DFT results

formula & space group & method & result \\
\hline
Ca$_{4}$N$_{2}$BrI & R$\bar{3}$m, no. 166 & B3LYP+SOC & cell volume (hexagonal axes) 535.2 Å³; number of atoms in the cell 24; volume per atom 22.30 Å³ \\
CaPtGe & Pnma, no. 62 & r2SCAN meta-GGA & cell volume (12 atoms) 235.3 Å³ \\
Ti2FeCo3GaGe & P3m1 & r2SCAN meta-GGA & cell volume 106.4 Å³; number of formula units Z 1; volume per atom 13.30 Å³ \\
FePt$_{3}$B$_{4}$ & Cm, no. 8 & DFT (PBEsol) & cell volume 160.7 Å³; number of formula units Z 2 \\
Sr$_{2}$CuS$_{3}$ & P$\bar{6}$, no. 174 & PET-OMat-S (machine-learned potential) & cell volume 187.3 Å³; number of formula units Z 1; volume per atom 31.22 Å³ \\
fcc indium & - & PET-MAD-S 1.6 (machine-learned potential) & cell volume 104.0 Å³; number of atoms in the cell 4 \\
EuZnW$_{2}$O$_{8}$ & P2/c, no. 13 & PBE+U & cell volume 341.0 Å³; number of atoms in the cell 24; volume per atom 14.21 Å³ \\
CoAuCu2In8 & I4/mmm & PET-OMat-S (machine-learned potential) & cell volume 525.4 Å³; number of atoms in the cell 24; volume per atom 21.89 Å³ \\
K$_{4}$CdAs$_{2}$ & R$\bar{3}$m, no. 166 & BLYP+D3(BJ) & cell volume (hexagonal axes, 21 atoms) 756.2 Å³ \\
Ni2Si & Fmmm & DFT (PBEsol) & cell volume (12 atoms) 127.1 Å³; volume per atom 10.59 Å³ \\
In$_{2}$AlAs$_{3}$ & I$\bar{4}$m2, no. 119 & DFT (PBEsol) & cell volume 315.8 Å³; number of atoms in the cell 12 \\
CuSnAsTe & R3m & DFT (PBEsol) & cell volume (hexagonal axes) 320.1 Å³; number of formula units Z 3; volume per atom 26.67 Å³ \\